{"compound": "a-HfSiON (30.3 at.% Hf, 5.4 at.% Si, 50.2 at.% O and 14.1 at.% N)", "method": "r2SCAN+rVV10", "remark": "a learned potential made the glass; this method failed its lab check; its conductivities tend to be low", "Allen-Feldman thermal conductivity (100 K) [W/(m K)]": 0.374, "Allen-Feldman thermal conductivity (150 K) [W/(m K)]": 0.514, "Allen-Feldman thermal conductivity (200 K) [W/(m K)]": 0.622, "Allen-Feldman thermal conductivity (250 K) [W/(m K)]": 0.703, "Allen-Feldman thermal conductivity (400 K) [W/(m K)]": 0.839, "Allen-Feldman thermal conductivity (500 K) [W/(m K)]": 0.883}